Calculated properties

Task: estimate the DFT-HSE06 result for a ZnTe(110) [F-43m]/CuAlTe2(110) [I-42d] junction (remark: this method missed its lab check).
Answer: conduction band offset (ZnTe relative to CuAlTe2) -0.30 eV

Q: What does r²SCAN+rVV10 with HSE06 band edges give for P42/m PdS(110) on R-3m CuRhO2(10-14)?
A: The conduction band offset (PdS relative to CuRhO2) is -1.45 eV.

Task: estimate the r²SCAN+rVV10 with dielectric-dependent hybrid r²SCAN band edges result for an InP(110) [F-43m]/AlSb(110) [F-43m] junction (remark: this method missed its lab check).
Answer: conduction band offset (InP relative to AlSb) -0.84 eV

Task: estimate the r²SCAN+rVV10 with HSE06 band edges result for a SrMg2Bi2(0001) [P-3m1]/GaAs(111)B [F-43m] junction.
Answer: conduction band offset (SrMg2Bi2 relative to GaAs) -0.604 eV

Q: What does r²SCAN+rVV10 with HSE06 band edges give for an AlGaAs2(001) [P-4m2] [zincblende (100)]/NdN(100) [Fm-3m] junction (remark: 4f levels left out)?
A: The conduction band offset (AlGaAs2 relative to NdN) is 1.67 eV.